Computed values

Q: What does r²SCAN+rVV10 give for YOBr (space group P4/nmm)?
A: The electron effective mass in the ab plane is 0.54 m0 and the electron effective mass along c is 1.3 m0.

Task: estimate the r²SCAN+rVV10 result for C16H12Cl2HgN4O2 (space group P-1).
Answer: electron effective mass along a direction 26° from [100] 1.7 m0 and effective electron mass at 7° to the [110] direction 2.6 m0

Q: What does r2SCAN give for orthorhombic Ba2SiO4 (space group Pnma)?
A: The electron effective mass along c is 0.62 m0, the electron effective mass along [010] is 0.71 m0 and the electron effective mass along a is 1.0 m0.

Q: What does r²SCAN+U+rVV10 give for Fr2MnBr5 (space group I4mm)?
A: The electron effective mass in the ab plane is 2.0 m0.